Crystal	Symmetry	Theory	Result
NaLiSr2F6	P2_1/c	r2SCAN	volume of the unit cell 263.6 Å³; number of formula units Z 2
MgCdSn2O6	Pmn21	PET-OMAD-S (machine-learned potential)	volume of the unit cell 232.0 Å³; number of atoms in the cell 20; volume per atom 11.60 Å³
Pt3Rh	Pm-3m	HSE06	volume of the unit cell (4 atoms) 58.80 Å³
rock-salt InTe	-	BEEF-vdW	volume of the unit cell (Z = 4) 258.3 Å³
CuAgZn6	P4/mmm	r2SCAN	volume of the unit cell 111.6 Å³; number of atoms in the cell 8
La5Tl3	I4/mcm	PBEsol	volume of the unit cell (Z = 4) 1002 Å³
AlB3N4	Imm2	PBE+D3(BJ)	volume of the unit cell (Z = 2) 164.5 Å³; volume per atom 10.28 Å³
SrWON2	Pc	r2SCANh	volume of the unit cell (Z = 2) 129.7 Å³; volume per atom 12.97 Å³